Simulation summary

Compound; Symmetry; Functional; Remark; Result
cubic MnGa4; Im-3m, No. 229; DFT-LDA; -; total magnetic moment 0.00 μB/formula unit
orthorhombic Ti2GeSi3; Amm2, No. 38; r2SCAN meta-GGA; -; net magnetic moment 0.00 μB per formula unit
tetragonal RbFe2P2; I4/mmm, No. 139; r2SCAN meta-GGA; -; magnetic moment 0.00 μB/formula unit
zircon-type ErVO4; -; DFT (PBE); other calculations of this phase find no net moment; net moment 3.0 μB/formula unit
TaWCo3Cu; R3m; SOGGA11; -; magnetic moment 0.39 μB per formula unit
tetragonal TiIr4Al5; P4/mmm, No. 123; r2SCAN meta-GGA; -; net magnetic moment per formula unit 0.00 μB
WNi3; P63/mmc; r2SCAN meta-GGA; -; magnetic moment 0.00 μB per formula unit
trigonal SnReS2Se2; P-3m1, No. 164; rev-vdW-DF2+SOC; another spin order may be lower; total spin moment 0.58 μB per formula unit
hexagonal TbBeGe; P6_3/mmc, No. 194; r2SCAN meta-GGA; 4f moments left out; total spin moment 0.00 μB per formula unit
LiBVO4; Pnma; PBE+U; another spin order may be lower; magnetic moment 1.00 μB/formula unit
Ti3VCo4; P4/mmm; EV93; -; total magnetic moment 4.56 μB per formula unit
tetragonal MoFe2Pt; I-4m2, No. 119; r2SCAN meta-GGA; -; magnetic moment 3.89 μB/formula unit